[r2SCAN+rVV10 shifted to the HSE06 gap] K(O₂)F₂ in C2/m, monoclinic: refractive index n_b at 589 nm = 1.49, index of refraction at 46° to the a-axis for a wavelength of 589 nm = 1.62, refractive index at 589 nm at 35° to the c axis = 3.92
[PET-OMat-S (machine-learned potential)] SrCuBi in I41md: lowest zone-centre optic mode frequency (negative when imaginary) = 42.90 cm-1
[r2SCAN+rVV10] inverse spinel NiFe2O4 in Imma: crystallographic density D_x = 5.48 g/cm3, E_compound − E_competing phases = -34 meV/atom, E_coh per atom = 5.36 eV per atom; vs experiment: NiFe2O4 (spinel, Fd-3m): density = 5.38 g/cm³ (298 K)
[DFT (r2SCAN)] hexagonal La(OH)3 in P63/m: calculated band-gap energy = 4.3 eV
[PET-OMat-S (machine-learned potential)] intermetallic HfFe₄Pd in F-43m, cubic: longitudinal sound velocity v_l (polycrystalline) = 4.717 km/s, speed of sound (shear waves, polycrystal) = 2.730 km/s, Debye temperature from elastic wave velocities = 379.0 K
[r2SCAN with HSE06 band edges] AgZnVO4 in I-4, Ag on Zn's site, in equilibrium with the phases into which the crystal would decompose (remark: further charges may be stable): formation energy with the Fermi level at midgap = 0.83 eV
[r2SCAN with spin–orbit coupling] NbSiAs in P4/nmm, tetragonal (remark: The undoped crystal's own electrons and holes change the coefficient by 10 μV/K or more up to 10²¹ per cm³ at 300 K, up to 10²¹ at 600 K and up to 10²¹ at 900 K, and the second set's often at heavier doping and lower temperature too. Those values, of which some even have their sign reversed, hang on the overlap, and on giving electrons and holes the same relaxation time. r2SCAN can close a real gap. HSE06 gives these bands no gap): undoped Seebeck coefficient at 300 K in the density-of-states scattering model = -9 uV/K, undoped Seebeck coefficient at 600 K in the density-of-states scattering model = -10 uV/K, undoped Seebeck coefficient at 900 K in the density-of-states scattering model = -10 uV/K
[r2SCAN+SOC] InAl₂B₂As₅(010) surface in Cm, monoclinic, film 5.6 angstroms in thickness (remark: doubtful: it includes the strain energy of another functional's geometry): specific surface energy = 0.8 J m-2
[DFT (r2SCAN)] Ba3Pt2Sn4 in C2/m: DOS(E_F) (with SOC) = 0.48 per eV per atom
[r2SCAN+rVV10] Sr3CuP2 in P3m1: ΔH_f = -0.9 eV per atom
[hybrid DFT (HSE06)] LaTeCl in P4/nmm, tetragonal: calculated minimum direct band gap = 1.20 eV, calculated SOC-corrected band gap = 0.89 eV, calculated direct gap E_g,dir with spin-orbit coupling included = 0.89 eV
[DFT (r2SCAN)] B-H-N glass (30 at.% H and 26 at.% N, balance B, 2.040 g/cc) (remark: a learned potential made the glass): static dielectric constant = 6.409